Zn2AsI in I-42d by hybrid DFT (HSE06) → HSE06 differential Raman cross section per unit volume of the most intense peak above 50 cm⁻¹ 1595.6 10⁻⁹ per cm and steradian, total Raman dS/dΩ (HSE06, non-LO modes with ω > 50 cm⁻¹) 4861.5 10⁻⁹ per cm and steradian, strongest-peak-to-total Raman area ratio A_peak/A_total (HSE06) 33 %, maximum phonon frequency ω_max at Γ (HSE06, no NAC) 292 cm-1